{"compound": "KNdPdO3", "space_group": "C2/m", "system": "at 300 K", "method": "r2SCAN", "median speed of the phonons responsible for heat conduction along the easiest heat-flow direction [km s⁻¹]": 2.7, "κ-weighted median phonon lifetime for transport along the most conductive direction [ps]": 14}